At the GGA-PBEsol level, tetragonal Li4TeO5 [I4/m, tetragonal] shows a unit cell volume (20 atoms) of 184.4 Å³ and a volume per atom of 9.220 Å³. At the TM level, tetragonal Al4ZnGa intermetallic [P4/mmm, tetragonal] shows a unit-cell volume (Z = 1) of 93.10 Å³. At the SevenNet-l3i5 (machine-learned potential) level, orthorhombic PtAgCuNi intermetallic [Pmmm, orthorhombic] shows a volume of the unit cell (Z = 1) of 56.46 Å³. According to r²SCAN, SrAg3Sb2 [C2/m] has a conventional cell volume of 596.9 Å³ and a number of atoms in the cell of 24. According to GGA-PBEsol, orthorhombic calcium lanthanum indium sulfide (Ca2LaInS4) [Cmmm, orthorhombic] has a conventional cell volume of 402.2 Å³, a number of formula units Z of 2 and a volume per atom of 25.14 Å³. According to r²SCAN, trigonal AgCuAl intermetallic [P3m1, trigonal] has a conventional cell volume (Z = 1) of 44.29 Å³. At the r2SCAN+D3(BJ) level, tetragonal tantalum germanide (Ta2Ge) [I4/mcm, tetragonal] shows a cell volume V (12 atoms) of 198.2 Å³. At the r²SCAN level, monoclinic cobalt nickel germanide (CoNi2Ge2) [P2_1/m, monoclinic] shows a unit cell volume (20 atoms) of 251.0 Å³.